First-principles data

mBEEF predicts that ordered Sr0.8Ba0.2Te (space group I4/mmm) has a calculated VBM–CBM gap of 2.41 eV.
r²SCAN + spin-orbit coupling predicts that C20H30Li2N2O12 (space group P-1) has a VB spin splitting of 0.00 meV, a spin-splitting parameter α of the valence band of 0.00 eV Å, a spin splitting ΔCB of 0.00 meV and a SOC-induced spin-splitting parameter α (conduction band) of 0.00 eV Å.
HSE06 gives C6H5O2N (space group P-1) a calculated VBM–CBM gap of 4.33 eV.
r2SCAN gives cubic caesium perchlorate a nearest-neighbour bond length d(Cl–O) of 1.45 Å and a nearest-neighbour bond length d(Cs–O) of 3.33 Å.
PBEsol gives Ca6Si2SO (space group C2/m) a bulk modulus of 51 GPa.
r²SCAN+D3(BJ) predicts that CaBiAsO6 (space group P312) has a minimum optical phonon frequency ω_min at the Γ point (imaginary modes negative) of 104.1 cm^-1, an ε∞ (isotropic average) of 3.955, an orientationally averaged refractive index in the long-wavelength limit of 1.989 and a ne − no of -0.315.
r2SCAN predicts that the (100) surface of TlPb2InSe4 (space group Cmmm) has a surface energy per unit area of 0.28 J/m².
DD-RSH-CAM gives an antimony-on-germanium substitution (Sb_Ge) in Be2Ge2AsP3 (space group C2) a charge-state transition level (+1/0) referenced to the VBM of 1.48 eV and a charge-state transition level (+1/0) under the CBM of 0.04 eV.
r2SCAN predicts that Ta2O2(SO4)3 (space group Pna2_1) has a ΔE_hull of 0.0 meV atom⁻¹, an E_coh of 5.30 eV/atom, a mass density of 4.47 g/cm^3 and a ΔEf with SOC of -1.903 eV/atom.
r²SCAN+rVV10 gives ZrP2Se6 (space group P42/m) a ΔE_hull of 13 meV atom⁻¹, an E_coh of 3.83 eV/atom and a mass density of 4.29 g/cm^3.
r²SCAN+rVV10 gives Li2NpSnCl8 (space group P-1) a magnetic moment at the Np site of 2.86 μB.
r2SCAN predicts that ordered ZnTe0.75S0.25 (space group Pmn2_1) has a total magnetic moment per atom of 0.00 μ_B/atom.
HSE06 gives a barium-on-titanium substitution (Ba_Ti) in melt-quenched amorphous Ti33.33O66.67 (remark: this method missed its lab check; a learned potential made the glass) a std. dev. over sites, vertical level vs. VBM, -1 → -2 of 0.23 eV.
r²SCAN+U predicts that Rb2KPu3O12 (space group R-3m) has a ΔHf of -2.31 eV/atom.
HSE06 predicts that PrVO3 (space group P2_1/c) (remark: 4f moments left out) has a magnitude of the largest V magnetic moment within atomic spheres of 1.50 μB. As measured, it has an ordered moment of 1.36 μB (monoclinic P21/b, single crystal, for V, low temperature, neutron diffraction).
r2SCAN gives strontium dioxide (space group Pnma) an average Bader volume per Sr atom of 16.8 Å3 and an average Bader volume per O atom of 14.4 Å3.
r²SCAN with HSE06 band edges gives the oxygen self-interstitial (O_i) in BaSr2O3 (space group Immm) (optimal growth conditions for forming the defect) (remark: further charges may be stable) a formation energy E_f of the defect with charge 0 for a Fermi level at the top of the valence band of 1.09 eV, a formation energy E_f of the defect with charge -1 for a Fermi level at the top of the valence band of 3.48 eV and a formation energy E_f of the defect with charge -2 for a Fermi level at the top of the valence band of 5.74 eV.
r2SCAN predicts that Ca2MgGa6 (space group P-3m1) has a σ_abs/V for a small spherical nanoparticle in water at λ = 400–700 nm of 12 μm²/μm³ and a σ_abs/V for a small spherical nanoparticle in water at λ = 700–1350 nm of 3.4 μm²/μm³.
PBEsol gives CsRb2MgCl5 (space group Immm) a minimum optical phonon frequency ω_min at the Γ point (imaginary modes negative) of 41.99 cm^-1, an ε∞ (isotropic average) of 2.621 and an orientationally averaged refractive index in the long-wavelength limit of 1.619.
r2SCAN predicts that NaFeO3 (space group R-3) has a maximum spin magnetic moment on a single atom of 2.406 μB.
r2SCAN predicts that ScAu (space group Pnma) has a reflectivity for light of wavelength 450 nm of 40 %, a reflectivity for light of wavelength 550 nm of 49 %, a reflectivity for light of wavelength 633 nm of 52 % and a reflectivity for light of wavelength 650 nm of 53 %.
rev-vdW-DF2 predicts that C6H16Al2Cl4N2 (space group P-1) has a harmonic average of the effective mass of holes over crystal directions of 2.689 m0.
PBEsol+DMFT gives V3Zn6Al2Ga (space group C2/m) a largest long-lived d-shell local moment in the paramagnetic state of 0.321 μB, a max. instantaneous d moment of 1.964 μB and a ratio of the quasiparticle effective mass to the band mass of 1.338.
r2SCAN gives CaAu4Ge2 (space group Cmmm) an rms Fermi velocity of 8.87 10⁵ m/s, a ħω_p,a of 6.36 eV, a plasma frequency along the b axis of 6.20 eV and a c-axis plasma energy ħω_p of 5.58 eV.